First-principles data

| Crystal | Symmetry | Method | Net magnetic moment [μB/atom] |
|---|---|---|---|
| Zr2FeIr3Si4 | P-4m2, no. 115 | DFT (r2SCAN) | 0.00 |